r²SCAN+rVV10 gives a film of BiOCl (001) on ZrS3 (001) a work of separation of 0.227 J/m^2, a minimum interfacial distance of 3.33 Å and an interface dipole Δ of 0.0817 eV.
HSE gives Ga_Ge (site 4 of 5) in Ge15Si (Fmm2) (substituted fraction x = 1/30) a calculated widest gap in the density of states around E_F of 0.662 eV and a calculated highest occupied to lowest unoccupied eigenvalue gap of 0.000 eV.
phonons alone in r²SCAN, at 300 K predicts that InMgRh (P42/mmc) (spin-orbit: if heavy) has a resistivity due to phonon scattering at 300 K, calculated with the r2SCAN functional and any correction for spin-orbit interaction of 5.78 uOhm cm and an electron mean free path λ at 300 K (r2SCAN, with any SOC correction) of 22.9 nm.
r²SCAN gives Ga3TiZn3 (R-3m) an atomic volume of 16.5 Å³ per atom.